Computed values

r2SCAN+rVV10 predicts that a film of fcc Al(100) on cubic ZnGa2O4(110) has a closest atomic contact across the interface of 1.80 Å and an interfacial dipole energy of 0.0840 eV. r²SCAN gives BaZrIr (space group P4/nmm, tetragonal) (remark: doubtful) a ħω_p,c of 2.441 eV. r²SCAN predicts that RaSr2OsO6(O2) (space group P2/m, monoclinic) has a NN O–O separation of 1.47 Å, a nearest-neighbour Os–O distance of 1.85 Å, a nearest-neighbour Sr–O distance of 2.49 Å and a nearest-neighbour Ra–O distance of 2.84 Å. r²SCAN gives the neutral C self-interstitial in Hf4Nb2C3N3 (space group P2/m, monoclinic) (24-atom cell, from the pure elements) a formation energy of 5.2 eV. r²SCAN gives Zr2GaSi (space group Amm2, orthorhombic) a bulk modulus B of 135 GPa. r²SCAN predicts that Sr2SnO2S2 (space group C2/m, monoclinic) has a root-mean-square displacement of Sr along one axis at 298 K of 0.094 Å, a root-mean-square displacement of Sn along one axis at 298 K of 0.087 Å, a root-mean-square displacement of O along one axis at 298 K of 0.092 Å and a root-mean-square displacement of S along one axis at 298 K of 0.098 Å. r2SCAN+rVV10 predicts that Ba3BiP (space group Pnma, orthorhombic) has a calculated direct gap Eg^dir of 0.97 eV. r²SCAN predicts that the YRhIr(101) surface (space group Imma, orthorhombic) (outermost layer Ir, subsurface Y) has an E_vac − EF of 3.5 eV. r2SCAN + spin-orbit coupling predicts that Ag2ZnSnS4 (space group I-42m, tetragonal) (remark: The undoped crystal's own electrons and holes change the coefficient by 10 μV/K or more up to 10¹⁸ per cm³ at 600 K and up to 10¹⁹ at 900 K, and the second set's often at heavier doping and lower temperature too. Those values, of which some even have their sign reversed, hang on the gap, and on giving electrons and holes the same relaxation time. r2SCAN usually makes a gap too narrow. HSE06 gives these bands a gap of 1.34 eV) has an intrinsic Seebeck coefficient at 600 K with DOS scattering of -537 μV/K and an intrinsic Seebeck coefficient at 900 K with DOS scattering of -345 μV/K. PBEsol+DMFT at 600 K with a fixed double counting predicts that Mn13Fe2 (space group P-1, triclinic) has a spectral weight on magnetic ions normalised to the total at the poorer edge of the DMFT energy gap, assigned 0 if there is no gap or a broad band sets it of 0.00 %. r²SCAN predicts that Y2Ir5SnSi2 (space group P4/mbm, tetragonal) has a mean Y Bader volume of 13.2 Å^3, a mean Ir Bader volume of 21.2 Å^3, a mean Sn Bader volume of 16.8 Å^3 and a mean Si Bader volume of 9.1 Å^3. HSE gives CaMoO3 (space group C2/c, monoclinic) a calculated VBM–CBM gap of 1.3 eV. r²SCAN gives CrRh4Pt4 (space group I4/mmm, tetragonal) a Vzz(Cr) of -0.47 ×10²¹ V/m², a Cr-site field-gradient asymmetry parameter of 0.00, a magnitude of CQ(Cr) of 1.71 MHz, a highest Cr NQR frequency of 0.855 MHz and a Rh-site field-gradient asymmetry parameter of 0.95. r2SCAN+rVV10 predicts that C11H15N5O3S (space group P21, monoclinic) has an electron effective mass along [001] of 12 m0 and an electron m* (∥ b) of 20 m0. HSE06 + spin-orbit coupling gives electron carriers in orthorhombic YInO3 an absolute Seebeck coefficient S(T = 600 K) at doping level N = 1e+18 cm⁻³ of -458 μV/K, an absolute Seebeck coefficient S(T = 600 K) at doping level N = 1e+19 cm⁻³ of -264 μV/K and an absolute Seebeck coefficient S(T = 600 K) at doping level N = 1e+20 cm⁻³ of -100 μV/K. r²SCAN gives BaMg2RhIn (space group P4/mmm, tetragonal) an average Bader charge of Ba of 1.07 e, an average Bader charge of Mg of 1.22 e, an average Bader charge of Rh of -3.20 e and an average Bader charge of In of -0.33 e. r2SCAN+rVV10 gives Rb3LaP2S8 (space group P21, monoclinic) an average Bader charge of Rb of 0.84 e, an average Bader charge of La of 1.95 e, an average Bader charge of P of 1.63 e and an average Bader charge of S of -0.97 e. PET-OMat-S (machine-learned potential) predicts that Na2GeBrCl3 (space group Amm2, orthorhombic) has a max. Γ phonon freq. (computed cell) of 205.3 cm-1. r2SCAN+rVV10 predicts that Ga2BiAs (space group R3m, rhombohedral) (remark: metallic, and in good metals electrons carry most of the heat) has a bulk-to-shear modulus ratio of 1.80, a vl of 3.84 km/s, a shear wave velocity of 2.17 km/s, an average sound velocity of 2.42 km/s, a Debye characteristic temperature of 240 K and a minimum lattice thermal conductivity κ_min of 0.51 W/mK. r²SCAN gives Cu2FeSiS4 (space group Pmn21, orthorhombic) (at 300 K) a cutoff frequency for 50% of the phonon heat transport of 42 cm-1 and a cutoff frequency for 90% of the phonon heat transport of 67 cm-1. HSE gives MgZnSe2 (space group Pna21, orthorhombic) a directional harmonic mean hole mass ⟨1/mh*⟩⁻¹ of 0.443 m0, a polycrystalline shear modulus in the Voigt-Reuss-Hill approximation of 21.47 GPa, an aggregate Young's modulus Y (VRH) of 56.98 GPa, a max. Γ phonon freq. (computed cell) of 295.8 cm-1, a Poisson's ratio (Voigt–Reuss–Hill average) of 0.327 and a polycrystalline longitudinal sound velocity of 4.488 km/s. optB86b-vdW gives Ba2NiCu3Si2 (space group P3m1, trigonal) a DOS within ~0.2 eV of EF of 0.429 states/eV per atom. r2SCAN+U predicts that CoPO4 (space group P21) has an electron density-of-states effective mass of 11 m0, an electron effective density of states (Nc) at 300 K of 9.2e+20 per cm³, a ΔE to next CB (same spin) of 0.00 eV, a hole effective mass of 7.2 m0, a mh* (DOS) of 11 m0 and an effective DOS Nv (T = 300 K) of 9.6e+20 per cm³. HSE predicts that Fe4MnCoPt4Ni2 (space group P4mm, tetragonal) (1 + 1 superlattice) (remark: doubtful: it includes the strain energy of another functional's geometry) has a formation enthalpy of -0.4 eV per atom. r²SCAN gives W3MoMn8 (space group P3m1) a refractive index n (λ = 589 nm) of 3.000 and a refractive index n (λ = 193 nm) of 1.029. r2SCAN+U+rVV10 gives RbCrCl3 (space group P-1, triclinic) (at 300 K) a median group velocity of heat-carrying phonons along the direction of highest thermal conductivity of 1.5 km/s and a median phonon lifetime (heat-carrying modes, κ_max direction) of 1.4 ps. r2SCAN + spin-orbit coupling gives WSeS (space group P-3m1, trigonal) (remark: The undoped crystal's own electrons and holes change the coefficient by 10 μV/K or more up to 10¹⁸ per cm³ at 600 K and up to 10¹⁹ at 900 K, and the second set's often at heavier doping and lower temperature too. Those values hang on the gap, and on giving electrons and holes the same relaxation time. r2SCAN usually makes a gap too narrow. HSE06 gives these bands a gap of 0.96 eV) an undoped electrical conductivity over relaxation time at 600 K of 0.0076 ×10¹⁸ per Ω m s and an undoped electrical conductivity over relaxation time at 900 K of 0.12 ×10¹⁸ per Ω m s. r2SCAN + spin-orbit coupling predicts that electron carriers in Ca4SnSe5 (space group C2/m, monoclinic) has an absolute Seebeck coefficient S(T = 300 K) at doping level N = 1e+18 cm⁻³ of -497 μV/K, an absolute Seebeck coefficient S(T = 300 K) at doping level N = 1e+19 cm⁻³ of -304 μV/K, an absolute Seebeck coefficient S(T = 300 K) at doping level N = 1e+20 cm⁻³ of -133 μV/K and an absolute Seebeck coefficient S(T = 300 K) at doping level N = 1e+21 cm⁻³ of -33 μV/K. r²SCAN gives LaCoCu (space group P21/c, monoclinic) a Vzz(La) of -6.68 ×10²¹ V/m², a La-site field-gradient asymmetry parameter of 0.81, a magnitude of CQ(La) of 33.3 MHz, a highest La NQR frequency of 6.63 MHz, a Vzz(Co) of 2.44 ×10²¹ V/m² and a Co-site field-gradient asymmetry parameter of 0.16. HSE predicts that AgMgF3 (space group R-3c, rhombohedral) has a calculated VBM–CBM gap of 4.3 eV. GGA-PBEsol gives LiSrRhF6 (space group P312) a static dielectric constant ε0 of 7. HSE predicts that La2NiGa (space group Amm2) (on the lattice of La2PtGa) has a calculated VBM–CBM gap of 0.0 eV.